First-principles data

Q: What does r2SCAN meta-GGA give for CuNiO2 (C2/m, no. 12)?
A: The cell volume V is 82.70 Å³ and the number of atoms in the cell is 8.

Task: estimate the PET-MAD-S 1.6 (machine-learned potential) result for Nb3V2Cr (Cmmm).
Answer: cell volume V (12 atoms) 186.0 Å³ and volume per atom 15.50 Å³

Q: What does r2SCAN meta-GGA give for SrRh2Ge2 (I4/mmm, no. 139)?
A: The cell volume V (Z = 2) is 190.7 Å³.

Q: What does r²SCAN+D3(BJ) give for K2ThBr6 (P-31m, no. 162)?
A: The cell volume V is 358.3 Å³ and the number of atoms in the cell is 9.

Q: What does DFT (PBE) give for Ca2BiNbO6 (P4/mmm)?
A: The cell volume V (10 atoms) is 151.7 Å³.

Task: estimate the r2SCAN meta-GGA result for ScCo2 (Fd-3m).
Answer: cell volume V 326.9 Å³, number of formula units Z 8 and volume per atom 13.62 Å³

Q: What does r²SCAN+rVV10 give for ScAlN2 (Pna2_1, no. 33)?
A: The cell volume V is 192.8 Å³ and the number of formula units Z is 4.

Q: What does r2SCAN meta-GGA give for Ti8ON3 (P2/m, no. 10)?
A: The cell volume V is 146.8 Å³, the number of formula units Z is 1 and the volume per atom is 12.23 Å³.

Task: estimate the DFT (PBE) result for TaWCSi (R3m, no. 160).
Answer: cell volume V (hexagonal axes) 164.1 Å³ and number of formula units Z 3

Q: What does r²SCAN+rVV10 give for SrPb4 (I4/mmm, no. 139)?
A: The cell volume V is 347.7 Å³ and the number of formula units Z is 2.

Task: estimate the GFN1-xTB (tight binding) result for GaAl3P2As2 (Amm2, no. 38).
Answer: cell volume V 348.7 Å³ and number of atoms in the cell 16

Q: What does r2SCAN meta-GGA give for CoPd3Zn4 (P4/mmm)?
A: The cell volume V (Z = 1) is 108.2 Å³.

Task: estimate the SevenNet-l3i5 (machine-learned potential) result for Cs2SnTeO6 (R3, no. 146).
Answer: cell volume V (hexagonal axes, Z = 3) 609.6 Å³

Q: What does r2SCAN meta-GGA give for W2SiGe (C2/m, no. 12)?
A: The cell volume V is 119.5 Å³ and the number of formula units Z is 2.

Q: What does r2SCAN meta-GGA give for LiAlSi2O6 (C222, no. 21)?
A: The cell volume V (20 atoms) is 260.2 Å³.

Q: What does r2SCAN meta-GGA give for Fe2RhPd (I4/mmm, no. 139)?
A: The cell volume V is 108.6 Å³ and the number of formula units Z is 2.

Task: estimate the PET-MAD-S 1.6 (machine-learned potential) result for BeZn2CdTe4 (Pm, no. 6).
Answer: cell volume V 227.4 Å³ and number of formula units Z 1

Task: estimate the r2SCAN meta-GGA result for NaPbPd6O8 (Pm-3).
Answer: cell volume V (Z = 1) 193.0 Å³

Task: estimate the r2SCAN meta-GGA result for Rb2HfF4Cl2 (C2/m, no. 12).
Answer: cell volume V (18 atoms) 402.6 Å³

Task: estimate the r²SCAN+U result for SrZnNiO3 (P2_1/m, no. 11).
Answer: cell volume V (12 atoms) 153.5 Å³

Task: estimate the PET-OMAD-S (machine-learned potential) result for Rb2LuGaBr6 (R-3, no. 148).
Answer: cell volume V (hexagonal axes) 1026 Å³ and number of atoms in the cell 30

Task: estimate the DFT (PBEsol) result for Ag (Fm-3m, no. 225).
Answer: cell volume V 66.51 Å³, number of atoms in the cell 4 and volume per atom 16.63 Å³

Q: What does r2SCAN meta-GGA give for ZrAgGe (P4/nmm, no. 129)?
A: The cell volume V is 110.5 Å³, the number of atoms in the cell is 6 and the volume per atom is 18.42 Å³.

Q: What does DFT (PBEsol) give for IrPdCuAl (F-43m, no. 216)?
A: The cell volume V (16 atoms) is 211.2 Å³.

Task: estimate the r²SCAN+rVV10 result for Ga3B3N5P (P3m1).
Answer: cell volume V (12 atoms) 117.6 Å³

Task: estimate the r2SCAN meta-GGA result for Ca2Ta5C6 (R-3m, no. 166).
Answer: cell volume V (hexagonal axes) 517.1 Å³, number of formula units Z 3 and volume per atom 13.26 Å³

Task: estimate the HSE06+D3 result for Ag2CdSiSe3S (Cm, no. 8).
Answer: cell volume V (Z = 2) 380.5 Å³

Q: What does PET-OMAD-S (machine-learned potential) give for MgBeSi2P4 (I-4, no. 82)?
A: The cell volume V is 297.2 Å³ and the number of atoms in the cell is 16.

Task: estimate the rev-vdW-DF2 result for VSiCSn (P3m1).
Answer: cell volume V 71.08 Å³ and number of formula units Z 1

Q: What does PET-OMat-S (machine-learned potential) give for LaYAgAl (P4mm, no. 99)?
A: The cell volume V is 103.0 Å³ and the number of formula units Z is 1.

Task: estimate the r2SCAN meta-GGA result for silver subfluoride (Ag2F) (P-3m1).
Answer: cell volume V (Z = 1) 44.52 Å³ and volume per atom 14.84 Å³

Q: What does SevenNet-0 (machine-learned potential) give for RbTlCuAuI4 (C2, no. 5)?
A: The cell volume V is 703.6 Å³, the number of formula units Z is 2 and the volume per atom is 43.97 Å³.